With PBE+rVV10L, we obtain for TaWMoP3 (P-6) a unit cell volume of 89.61 Å³ and a number of atoms in the cell of 6.
With MACE-MPA-0 (machine-learned potential), we obtain for Na4MnN2S (P4/mmm) a unit cell volume of 135.1 Å³, a number of formula units Z of 1 and a volume per atom of 16.89 Å³.